{"compound": "Heusler LuCu2In", "system": "Ag_{Cu} defect, 6.25% Ag", "method": "GGA-PBE", "density of states within about 0.4 eV of the Fermi level [states/eV per atom]": 0.357}
{"compound": "TaNb3", "space_group": "#225", "method": "GGA-PBE", "density of states within about 0.4 eV of the Fermi level [states/eV per atom]": 1.317}